PBEsol run on ordered AlSb₀.₇₅As₀.₂₅ (P4̄3m) (remark: doubtful) finished: mean electronic relative permittivity = 11.69, long-wavelength refractive index (mean over directions) = 3.418
PBEsol run on CuAg₃I₄ (P4̄3m) (remark: doubtful) finished: mean electronic relative permittivity = 5.924, long-wavelength refractive index (mean over directions) = 2.434